Crystal & Symmetry & Case & Theory & Harmonic heat capacity at 298 K by a learned potential [J/(mol K)] \\
\hline
Al2TeS2 & I41md & - & a learned potential, harmonic, at constant volume, on a structure that the potential relaxed and DFT didn't & 107.0 \\
Cd3GaSb3 & P21/c & - & PET-MAD, harmonic, at constant volume, on a structure that the potential relaxed and DFT didn't & 170.1 \\
TlAg5CdSe4 (thallium silver cadmium selenide) & Cm & element: Tl & PET-MAD, harmonic, at constant volume, on a structure that the potential relaxed and DFT didn't & 268 \\
Eu2Cr5O10 & P-1 & - & PET-OMat, harmonic, at constant volume, on a structure that the potential relaxed and DFT didn't & 325 \\
PbLuInS4 (lead lutetium indium sulfide) & Pnma & element: Pb & a learned potential, harmonic, at constant volume, on a structure that the potential relaxed and DFT didn't & 163.1 \\
K4Na5Li3S6O24 & P3 & - & a learned potential, harmonic, at constant volume, on a structure that the potential relaxed and DFT didn't & 735 \\
Sr3Ir2O9 (strontium iridium oxide) & P1 & - & PET-OMat, harmonic, at constant volume, on a structure that the potential relaxed and DFT didn't & 287 \\
YBiF6 (yttrium bismuth fluoride) & Amm2 & - & a learned potential, harmonic, at constant volume, on a structure that the potential relaxed and DFT didn't & 173.6 \\
NaYPt2As2 (sodium yttrium platinum arsenide) & P63/mmc & - & a learned potential, harmonic, at constant volume, on a structure that the potential relaxed and DFT didn't & 143.4 \\
IF7 & Pmn21 & - & a learned potential, harmonic, at constant volume, on a structure that the potential relaxed and DFT didn't & 148.8 \\
Cu2BeSnTe4 (copper beryllium tin telluride) & I-42m & - & a learned potential, harmonic, at constant volume, on a structure that the potential relaxed and DFT didn't & 186.4 \\
Ga2BAs2O8(AsO4) & I-4 & - & a learned potential, harmonic, at constant volume, on a structure that the potential relaxed and DFT didn't & 292 \\
Li2HfCl4F2 & I4/mmm & - & a learned potential, harmonic, at constant volume, on a structure that the potential relaxed and DFT didn't & 197.1 \\
Ca5MgP4 & P21/m & - & a learned potential, harmonic, at constant volume, on a structure that the potential relaxed and DFT didn't & 228 \\
Cs4(N3)3Br & Im-3 & - & a learned potential, harmonic, at constant volume, on a structure that the potential relaxed and DFT didn't & 269 \\
Be4SiN4 & Pmm2 & - & a learned potential, harmonic, at constant volume, on a structure that the potential relaxed and DFT didn't & 108.9 \\